Computed values

Calculations on La3CeNd2N6 (C2/m, #12) with DFT (r2SCAN) yield a 5d-projected electron count per La site in the occupied bands of 1.5, a band center ε_5d − E_F of occupied La states of -2.52 eV, a 4f-projected electron count per La site in the occupied bands of 0.2, a band center ε_4f − E_F of occupied La states of -2.19 eV, a 5d-projected electron count per Ce site in the occupied bands of 1.7 and a band center ε_5d − E_F of occupied Ce states of -2.72 eV. With r2SCAN with HSE06 band edges, we obtain for Cl incorporated on the O sublattice in MgZn7O8 (P3m1, #156) (1b site at fractional coordinates 1/3, 2/3, 0.88, optimal growth conditions for forming this defect) (remark: further charges may be stable) a formation energy at the VBM for charge state +1 of -1.76 eV. Calculations on TlTh2(PO4)3 (C2/c, #15) with DFT (r2SCAN) yield an average volume per atom of 13.7 Å3/atom. With r2SCAN+rVV10, we obtain for Ba5Sb2O2 (P4/mmm, #123) a G of 17 GPa and a Young's modulus of 46 GPa. With r2SCAN+rVV10 with HSE06 band edges, we obtain for a Ni2Si(001) (Pnma)/BiGaO3(001) (Pcca) stack (remark: this method failed a lab check: a barrier's change between two metals on one substrate) a Schottky barrier Φ_n of 0.0456 eV and a Schottky barrier Φ_p of 2.90 eV. With r2SCAN+rVV10, we obtain for CsRbVSe3 (C2/m) a magnetic moment of 0.00 μ_B/atom. With DFT (r2SCAN), we obtain for Mg4Pd3Zn (P4/mmm, #123) a color coordinate L* of 87, a CIELAB a* of 0.00, a b* of -1 and a chroma in the CIE L*a*b* colour space of 1. With DFT (r2SCAN), we obtain for Ba2ZnO2F2 (I4/mmm, #139) a hole eff. mass (ab plane) of 0.49 m₀.